{"compound": "GaSc3N4", "space_group": "Cmmm, No. 65", "method": "r2SCAN", "net moment per formula unit [μB]": 0.00}
{"compound": "Sr3P4", "space_group": "Fdd2, No. 43", "method": "r2SCAN+rVV10", "magnetic moment [μB per formula unit]": 0.00}